NiSe (R3m) was studied in LDA, where its volume of the conventional unit cell (hexagonal axes) equals 268.6 Å³ and its number of atoms in the cell equals 18.
Within HSE06, Sc2InS (C2/m) is found to have a volume of the conventional unit cell (Z = 2) of 166.0 Å³.
Within r2SCAN, Sr8N4O (F-43m) is found to have a volume of the conventional unit cell of 1312 Å³, a number of atoms in the cell of 52 and a volume per atom of 25.22 Å³.
Ge4 Sn1 (No. 12) was studied in GFN1-xTB (tight binding), where its volume of the conventional unit cell equals 513.4 Å³ and its number of formula units Z equals 4.
Br4 Cl2 Rb3 Tl3 (No. 8) was studied in r2SCAN, where its volume of the conventional unit cell (Z = 2) equals 903.0 Å³.
Within SevenNet-l3i5 (machine-learned potential), Br1 Co2 P1 (No. 160) is found to have a volume of the conventional unit cell (hexagonal axes) of 194.0 Å³, a number of formula units Z of 3 and a volume per atom of 16.16 Å³.
Na10 S16 Sb1 Ta1 W2 (No. 82) was studied in r2SCAN, where its volume of the conventional unit cell (Z = 2) equals 1517 Å³.
orthorhombic Co₂Si was studied in LAK, where its volume of the conventional unit cell equals 132.8 Å³, its number of atoms in the cell equals 12 and its volume per atom equals 11.07 Å³.
Within PBEsol, As4 Ga5 Sb1 (No. 82) is found to have a volume of the conventional unit cell of 474.7 Å³ and a number of atoms in the cell of 20.
Hf1 O32 Pd23 Sr8 (No. 119) was studied in r2SCAN, where its volume of the conventional unit cell (Z = 2) equals 1614 Å³.
Sc2Hf2C3N (R-3m) was studied in r2SCAN, where its volume of the conventional unit cell (hexagonal axes, Z = 3) equals 295.4 Å³.
Ba2 O6 Sr1 W1 (No. 225) was studied in HSE06, where its volume of the conventional unit cell (Z = 4) equals 635.4 Å³.